1. SrPt₄Sn₁₂ (Im-3): r2SCAN absorption of a small sphere in water (400 to 700 nm) 14 μm²/μm³, absorption of a small sphere in water (700 to 1350 nm) 5.3 μm²/μm³